| compound | space group | functional | number of electrons in occupied 4d states per Pd atom | DOS-weighted average of E − E$_{F}$ over occupied Pd 4d states [eV] | number of electrons in occupied 5d states per Au atom | DOS-weighted average of E − E$_{F}$ over occupied Au 5d states [eV] | number of electrons in occupied 5s states per Sb atom | DOS-weighted average of E − E$_{F}$ over occupied Sb 5s states [eV] |
|---|---|---|---|---|---|---|---|---|
| Pd8AuSb2 | Cm | r2SCAN | 9.4 | -2.75 | 9.8 | -3.73 | 1.5 | -10.39 |